CaU(PO4)2 (Pnma, No. 62) was studied in r2SCAN+U, where its bulk-to-shear modulus ratio equals 2.47, its vl equals 6.14 km s⁻¹, its S-wave velocity VS equals 3.15 km s⁻¹, its mean sound velocity vm equals 3.52 km s⁻¹, its TD equals 452 K and its amorphous limit of the lattice thermal conductivity equals 1.3 W/(m·K).
Cs6TeSe5 (P31m) was studied in PBEsol, where its calculated VBM–CBM gap equals 0.6 eV.
In the lab, BN (phase not stated) shows a band gap of 6.4 eV (300 K, indirect). boron nitride (BN) (Pm, No. 6) was studied in r2SCAN, where its calculated VBM–CBM gap equals 1.5 eV.
type-IV clathrate silicon (temp. 600 K) was studied in r2SCAN, where its heat-carrier mean free path (median) equals 280 nm, its v_median of heat-carrying phonons equals 4.5 km s⁻¹ and its median relaxation time τ of the heat carriers equals 59 ps.
Within r2SCAN, BaSr2ZnSb2O (I4mm, No. 107) is found to have a density of 4.711 g/cm3, a mean nearest-neighbor separation of 2.735 Å, an a of 4.860 Å, a c lattice constant of 19.03 Å and a mean first-shell distance at the Zn site of 2.008 Å.
Within HSE06, Cs2NaMnO4 (P2_1/m, No. 11) is found to have a size of the largest magnetic moment inside any manganese atomic sphere of 1.56 μB.
CuFe3(PO4)4 (Pm, No. 6) was studied in r2SCAN+U, where its elastic constant C46 equals 6.6 GPa.
Within r2SCAN+U, Cs2LiV3F12 (R-3, No. 148) is found to have an incompressibility of 46 GPa.
Within HSE06, CoFe2Br8 (C2/m, No. 12) is found to have a calculated VBM–CBM gap of 2.8 eV.
Within r2SCAN, Y2MnRu3 (P63/mmc) is found to have a C_abs/V of a small sphere in water (400–700 nm) of 12 μm²/μm³ and a C_abs/V of a small sphere in water (700–1350 nm) of 3.7 μm²/μm³.
Sc2FeSi2 (C2/m) was studied in PBEsol+DMFT, where its highest long-lived on-site d-electron moment in the paramagnetic (PM) phase equals 0.236 μB, its largest instantaneous d-shell magnetic moment equals 1.729 μB and its m*/m_band equals 1.159.
Within r2SCAN, CaAg2RuF8 (P2/m, No. 10) is found to have a mean Ru spin magnetic moment including the spin polarization it induces of 2 μB.